1. Ti2ZnPbO6 (space group C2/c): DFT (r2SCAN) field gradient Vzz (Pb) 20.2 ×10²¹ V/m², field gradient's asymmetry (Pb) 0.49, field gradient Vzz (Zn) -4.98 ×10²¹ V/m², field gradient's asymmetry (Zn) 0.86, quadrupole coupling size (Zn) 14.7 MHz, highest NQR line (Zn) 3.97 MHz
2. La4O (space group P3m1): DFT (r2SCAN) net magnetic moment 0.02 μB/atom
3. bismuthinite (Bi2S3) (space group Pnma), -1.6% uniaxial strain along [001]: rVV10 lowest optical phonon at the zone centre (negative if imaginary) 15.70 cm⁻¹
4. rubidium disulfide (space group Immm): r²SCAN+rVV10 electrons per atom (filled shells, Rb 4p) 6.0, band centre from the valence band top (filled shells, Rb 4p) -10.93 eV, electrons per atom (filled shells, S 3p) 4.9, band centre from the valence band top (filled shells, S 3p) -2.09 eV
5. R-3c Zr3O(0001) on Fm-3m MgO(100): r²SCAN+rVV10 (remark: this method failed a lab check: work of separation) work of separation 1.33 J/m²
6. C14H18Cu2N2O14(010) slab (space group P-1), top layer half a plane of H, then HO (out of HO2N), CuO (out of CuCHO), O, HO, O (out of HO) and 2 C, from the bulk band edges: hybrid DFT (HSE06) surface electron affinity 3.91 eV
7. PuN3O6 (space group R3m): DFT (r2SCAN) energy above hull 254 meV/atom, cohesive energy 4.39 eV/atom, density 5.06 g/cm³, formation energy with spin-orbit coupling -0.916 eV/atom
8. trirutile magnesium tantalate, oxygen self-interstitial: r²SCAN with HSE06 band edges (remark: further charges may be stable) unpaired electrons (charge 0) 0.00, unpaired electrons (charge -1) 1, unpaired electrons (charge -2) 0.00
9. PtAu2CrO6 (space group Cccm): r²SCAN+U volume 11.7 Å³/atom
10. Ga5Mg (space group P-62m): DFT (r2SCAN) permittivity at 633 nm (ε1) -56, permittivity at 633 nm (ε2) 16
11. Al6CoGe2 (space group P-6), uniaxial strain ε = -3% along [11-20]: DFT-PBEsol volume 16.1 Å³/atom
12. MoRu4Nb (space group C2/m): DFT (r2SCAN) mean distance from the Ru site to its 8 nearest neighbours 2.715 Å
13. FeNi4Rh (space group P6/mmm): DFT (r2SCAN) volume 11.5 Å³/atom
14. double perovskite OsBa2LiO6: DFT (r2SCAN) share of the positive part of the expansion at 300 K that modes with a negative Grüneisen parameter cancel, by r2SCAN 0.00 %, mean linear thermal expansion at 300 K in the full quasi-harmonic approximation by r2SCAN 23.4 10⁻⁶/K
15. Zn2CaSb2 (space group P-3m1), aluminum-on-zinc substitution: DD-RSH-CAM (remark: further charges may be stable) transition level above valence band (+1/0) 0.58 eV, transition level below conduction band (+1/0) 0.00 eV
16. LaNi2P2 (space group I4/mmm), neutral Ni vacancy, Ni-rich: DFT (r2SCAN) unrelaxed formation energy 1.16 eV, change of net moment 0.0 μB
17. Mg3ZnGa (space group P1): DFT (r2SCAN) permittivity at 633 nm (ε1) -30, permittivity at 633 nm (ε2) 24
18. CrCoI6 (space group C2/c): r²SCAN+U+rVV10 electrons per atom (filled shells, Co 3d) 7.4, band centre from the Fermi level (filled shells, Co 3d) -3.95 eV, electrons per atom (filled shells, Cr 3d) 4.7, band centre from the Fermi level (filled shells, Cr 3d) -2.44 eV, electrons per atom (filled shells, I 5p) 5.3, band centre from the Fermi level (filled shells, I 5p) -2.00 eV
19. MnTi4Se8 (space group I-4m2), neutral manganese on the titanium site, 26-atom simulation cell: PBEsol+DMFT largest lasting moment of a d shell in the paramagnet 4.315 μB, largest instantaneous moment of a d shell 4.379 μB
20. monoclinic ZrO2 (space group P21/c), Ta on Zr's site next to interstitial O: hybrid DFT (HSE06) binding energy (positive if they attract) (Ta_Zr(+1) + O_i(+1) → Ta_Zr–O_i(+2)) -0.17 eV, binding energy (positive if they attract) (Ta_Zr(+1) + O_i(-2) → Ta_Zr–O_i(-1)) 0.43 eV
21. Fm-3m LaTe(100) on Cmme Pb2OClF(010): r²SCAN+rVV10 shortest distance across 2.88 Å, interface dipole -0.689 eV
22. bismuth diselenide (space group C2/m), electron transport: r²SCAN + spin-orbit coupling (remark: The undoped crystal's own electrons and holes change the coefficient by 10 μV/K or more up to 10¹⁸ per cm³ at 600 K and up to 10¹⁹ at 900 K, and the second set's often at heavier doping and lower temperature too. Those values hang on the gap, and on giving electrons and holes the same relaxation time. r2SCAN usually makes a gap too narrow. HSE06 gives these bands a gap of 0.70 eV) highest power factor over relaxation time (300 K) 9.1 ×10¹⁰ W/(m K² s), highest power factor over relaxation time (600 K) 22 ×10¹⁰ W/(m K² s), highest power factor over relaxation time (900 K) 31 ×10¹⁰ W/(m K² s)
23. ZrMnNaS3 (space group Cmcm): DFT (r2SCAN) quadrupole coupling size (Mn) 31.5 MHz, highest NQR line (Mn) 9.32 MHz, field gradient Vzz (Zr) -2.58 ×10²¹ V/m², field gradient's asymmetry (Zr) 0.20, quadrupole coupling size (Zr) 11.0 MHz, highest NQR line (Zr) 3.27 MHz
24. Zr3Ti3Sn2Si (space group P-62m): HISS density of states within about 0.2 eV of the Fermi level 0.247 states/eV per atom
25. Zr6GeSb2 (space group P-62c): r²SCAN-L (remark: doubtful: it includes the strain energy of another functional's geometry) energy relative to the P-62m order with 50% unlike pairs 80.07 meV/atom
26. WAg2Ba2Te5 (space group R-3m): DFT (r2SCAN) volume 33.5 Å³/atom
27. Si2N2O (space group Cmc21), Al on Si's site next to P on Si's site: PBE0 transition level above valence band (+1/0) 0.60 eV, transition level above valence band (0/-2) 5.79 eV
28. Nb7LiO12 (space group P2_1/c): r²SCANh volume 12.6 Å³/atom
29. 1L SnS/Pb(100): r²SCAN+rVV10 with HSE06 band edges (remark: this method failed a lab check: a barrier's change between two contacts, against spectra) electron barrier 0.844 eV, hole barrier 1.294 eV
30. Ba2GeTe4 (space group P2_1/m), gap: G0W0: G0W0@r²SCAN calculated least direct gap by G0W0, before the exciton 1.74 eV
31. GdCd4O10B3 (space group Cm): r²SCAN shifted to the HSE06 gap refractive index at long wavelengths 1.85, electronic permittivity 3.43, refractive index at 589 nm 1.88, birefringence at long wavelengths 0.049, birefringence at 589 nm 0.054, Abbe number 42
32. InPt2Ca(10-10) slab (space group P6_3/mmc), film thickness 7.9 Å: hybrid DFT (HSE06) work function 3.56 eV